First-principles data

Calculations on YMgAu2Ga2 (P-3m1) with DFT (r2SCAN) yield a real part of the relative permittivity at 633 nm of -3.8 and an imaginary part of the dielectric function at 633 nm of 8.4.